Calculated properties

* a-Si3N4, gold substituting for silicon: HSE06 (remark: this method missed its lab check in oxides; a learned potential made the glass; only 3 of 6 sites gave a value) standard deviation over sites of the vertical level above valence band (charge -1 to 0) 0.11 eV
* a-O-Al (40 at.% Al, balance O), sulfur substituting for aluminum: HSE06 (remark: this method missed its lab check; a learned potential made the glass; often inside a band) standard deviation over sites of the vertical level above valence band (charge +2 to +3) 0.44 eV
* a-O-Si (33.3 at.% Si, balance O), phosphorus substituting for silicon: HSE06 (remark: this method missed its lab check; a learned potential made the glass; HSE06 spreads holes too much in silica) standard deviation over sites of the vertical level above valence band (charge 0 to +1) 0.30 eV, standard deviation over sites of the vertical level above valence band (charge -1 to 0) 0.83 eV
* a-O-Ge (33.3 at.% Ge, balance O), yttrium substituting for germanium: HSE06 (remark: this method missed its lab check; a learned potential made the glass) standard deviation over sites of the vertical level above valence band (charge 0 to -1) 0.35 eV, standard deviation over sites of the vertical level above valence band (charge -1 to 0) 0.19 eV
* a-O-Hf-Si (16.7 at.% Hf and 16.7 at.% Si, balance O), cerium substituting for hafnium: HSE06 (remark: this method missed its lab check; a learned potential made the glass) standard deviation over sites of the vertical level above valence band (charge +1 to 0) 0.19 eV, standard deviation over sites of the vertical level above valence band (charge 0 to -1) 0.16 eV, standard deviation over sites of the vertical level above valence band (charge -1 to 0) 0.21 eV
* a-O-W (25 at.% W, balance O), native oxygen interstitial: HSE06 (remark: this method missed its lab check; a learned potential made the glass; only 3 of 6 sites gave a value) standard deviation over sites of the vertical level above valence band (charge -2 to -1) 0.37 eV
* a-O-Ti (33.3 at.% Ti, balance O), chlorine substituting for oxygen: HSE06 (remark: this method missed its lab check; a learned potential made the glass) standard deviation over sites of the vertical level above valence band (charge 0 to +1) 0.09 eV
* a-O-Al-Hf (25 at.% Al and 12.5 at.% Hf, balance O), nitrogen interstitial: HSE06 (remark: this method missed its lab check; a learned potential made the glass) standard deviation over sites of the vertical level above valence band (charge -3 to -2) 0.33 eV
* a-O-Al-Mg (28.6 at.% Al and 14.3 at.% Mg, balance O), carbon interstitial: HSE06 (remark: this method missed its lab check; a learned potential made the glass) standard deviation over sites of the vertical level above valence band (charge -3 to -2) 0.48 eV
* a-O-Ta (28.6 at.% Ta, balance O), magnesium substituting for tantalum: HSE06 (remark: this method missed its lab check; a learned potential made the glass) standard deviation over sites of the vertical level above valence band (charge -2 to -3) 0.18 eV, standard deviation over sites of the vertical level above valence band (charge -3 to -2) 0.13 eV
* a-O-Zr-Al (18.2 at.% Zr and 18.2 at.% Al, balance O), tungsten substituting for zirconium: HSE06 (remark: this method missed its lab check; a learned potential made the glass) standard deviation over sites of the vertical level above valence band (charge +2 to +1) 0.07 eV, standard deviation over sites of the vertical level above valence band (charge +1 to +2) 0.23 eV, standard deviation over sites of the vertical level above valence band (charge +1 to 0) 0.25 eV, standard deviation over sites of the vertical level above valence band (charge 0 to +1) 0.35 eV, standard deviation over sites of the vertical level above valence band (charge -1 to 0) 0.47 eV
* a-Si-N-O (40 at.% N and 20 at.% O, balance Si), europium substituting for silicon: HSE06 (remark: this method missed its lab check in oxides; a learned potential made the glass) standard deviation over sites of the vertical level above valence band (charge -1 to -2) 0.45 eV, standard deviation over sites of the vertical level above valence band (charge -2 to -1) 0.49 eV
* amorphous Al3O3N, interstitial H: HSE06 (remark: this method missed its lab check in oxides; a learned potential made the glass; only 3 of 6 sites gave a value) standard deviation over sites of the vertical level above valence band (charge 0 to -1) 1.23 eV